Calculated properties

r2SCAN+U predicts that Cu2CoO4 in Fd-3m has a highest magnetic moment on any atom of 2.29 μB, a saturation magnetisation μ_0M_s of 0.16 T, a magnitude of the spin polarisation of the Fermi-level density of states of 13 % and an E(lowest non-FM order) − E(FM) of -108 meV per magnetic atom. r2SCAN+U predicts that MnRhZrO5 in Cc has a highest magnetic moment on any atom of 3.35 μB, a saturation magnetisation μ_0M_s of 0.00 T and an E(lowest non-FM order) − E(FM) of -1 meV per magnetic atom. hybrid DFT (HSE06) gives monoclinic CrRh₃O₆ in No. 14 a highest magnetic moment on any atom of 2.42 μB, a saturation magnetisation μ_0M_s of 0.00 T and an E(lowest non-FM order) − E(FM) of -11 meV per magnetic atom. r2SCAN+U gives monoclinic MnFeF₆ in No. 15 a highest magnetic moment on any atom of 4.07 μB, a saturation magnetisation μ_0M_s of 0.00 T and an E(lowest non-FM order) − E(FM) of -62 meV per magnetic atom. DFT (r2SCAN) gives orthorhombic La₈CoNi₂ in No. 57 a highest magnetic moment on any atom of 0.16 μB, a saturation magnetisation μ_0M_s of 0.03 T and a magnitude of the spin polarisation of the Fermi-level density of states of 3 %. r2SCAN+rVV10 predicts that tetragonal CrSe in No. 129 has a highest magnetic moment on any atom of 3.39 μB, a saturation magnetisation μ_0M_s of 0.00 T, a magnitude of the spin polarisation of the Fermi-level density of states of 0.00 % and an E(lowest non-FM order) − E(FM) of -111 meV per magnetic atom. Experiment gives CrSe (phase not stated) an ordered moment of 2.9 μB (for Cr, in the basal plane, only the component perpendicular to c; non-collinear umbrella structure, total moment is larger, neutron diffraction). DFT (r2SCAN) gives tetragonal Co₃WN₅ in No. 139 (remark: the magnetic order is undecided) a highest magnetic moment on any atom of 1.43 μB, a saturation magnetisation μ_0M_s of 0.00 T, a magnitude of the spin polarisation of the Fermi-level density of states of 0.00 % and an E(lowest non-FM order) − E(FM) of -3 meV per magnetic atom. DFT (r2SCAN) predicts that tetragonal Li₂Sc₂TiGa₂H₄ in No. 139 has a highest magnetic moment on any atom of 0.45 μB, a saturation magnetisation μ_0M_s of 0.00 T, a magnitude of the spin polarisation of the Fermi-level density of states of 0.00 % and an E(lowest non-FM order) − E(FM) of -33 meV per magnetic atom. r2SCAN+U predicts that orthorhombic CuCdO₂ in No. 51 has a highest magnetic moment on any atom of 0.59 μB, a saturation magnetisation μ_0M_s of 0.00 T and an E(lowest non-FM order) − E(FM) of -127.3 meV per magnetic atom. DFT (r2SCAN) gives β-CeZnPO a highest magnetic moment on any atom of 0.90 μB, a saturation magnetisation μ_0M_s of 0.00 T and an E(lowest non-FM order) − E(FM) of -4 meV per magnetic atom. DFT (r2SCAN) gives tetragonal TiIn₂Sn in No. 139 (remark: the magnetic order is undecided) a highest magnetic moment on any atom of 0.42 μB, a saturation magnetisation μ_0M_s of 0.00 T, a magnitude of the spin polarisation of the Fermi-level density of states of 0.00 % and an E(lowest non-FM order) − E(FM) of 0.0 meV per magnetic atom. r2SCAN+U+rVV10 predicts that monoclinic TlCu(SO₄)(OH) in No. 11 (remark: the magnetic order is undecided) has a highest magnetic moment on any atom of 0.74 μB, a saturation magnetisation μ_0M_s of 0.10 T and an E(lowest non-FM order) − E(FM) of 0.0 meV per magnetic atom. DFT (r2SCAN) gives rhombohedral Ta₆MnAl₆ in No. 166 a highest magnetic moment on any atom of 3.00 μB, a saturation magnetisation μ_0M_s of 0.00 T, a magnitude of the spin polarisation of the Fermi-level density of states of 0.00 % and an E(lowest non-FM order) − E(FM) of -89 meV per magnetic atom. r2SCAN+U gives tetragonal Li₄Ni₃O₃F₄ in No. 139 a highest magnetic moment on any atom of 1.66 μB, a saturation magnetisation μ_0M_s of 0.00 T and an E(lowest non-FM order) − E(FM) of -95 meV per magnetic atom.